First-principles data

## Ba4CaCu2O6(CO3) (Amm2, #38)
r2SCAN shifted to the HSE06 gap results
refractive index in the long-wavelength limit: 1.93
ε_inf: 3.72
refractive index at 589 nm: 2.00
double refraction at long wavelengths: 0.099
birefringence Δn at 589 nm: 0.134
direct absorption edge (α = 1 μm⁻¹): 2.45 eV

## SrCaZrTiO6 (F-43m, #216)
r2SCAN shifted to the HSE06 gap results
refractive index in the long-wavelength limit: 2.08
ε_inf: 4.33
refractive index at 589 nm: 2.14
Abbe number Vd: 27
direct absorption edge (α = 1 μm⁻¹): 4.43 eV
computed energy difference ΔE (absorption onset minus band gap): 0.42 eV

## C12H8CdN10S2 (Aea2, #41)
r2SCAN+rVV10 shifted to the HSE06 gap results
refractive index in the long-wavelength limit: 1.82
ε_inf: 3.33
refractive index at 589 nm: 1.88
double refraction at long wavelengths: 0.223
birefringence Δn at 589 nm: 0.247
Abbe number Vd: 22

## NiMnIn2O6 (P21/c)
r2SCAN+U shifted to the HSE06 gap results
refractive index in the long-wavelength limit: 2.36
ε_inf: 5.59
refractive index at 589 nm: 2.52
double refraction at long wavelengths: 0.046
birefringence Δn at 589 nm: 0.061
Abbe number Vd: 9.7